Calculated properties

ZnRe2 (space group P6_3/mmc) by r²SCAN -> calculated density 16.70 g/cc, cohesive energy per atom 5.50 eV/atom, DOS at EF 0.46 per eV per atom
PbAg2SiS4 (space group Ama2) by HSE06 with spin-orbit coupling -> αR (CBM, HSE06) 0.44 eV Å, fraction of the CBM spin texture along a single axis (HSE06) 100 %, HSE06 overall share of conduction-band-edge spins along a single axis 50 %, ΔE_valley (VBM, HSE06) 0.000 meV, direct–fundamental bandgap difference ΔEg in HSE06 with SOC 0.00 eV
NpPaO2F6 (space group R-3) by r²SCAN (remark: the magnetic order is undecided) -> maximum atomic magnetic moment μ_max 1.60 μ_B, saturation magnetisation μ_0M_s 0.18 T, E(lowest non-FM order) − E(FM) 0.2 meV per magnetic atom
TiWZr2Se8 (space group C2/m), atomically thin sheet, 1 layer thick by rev-vdW-DF2 -> cleaving energy 0.40 J/m²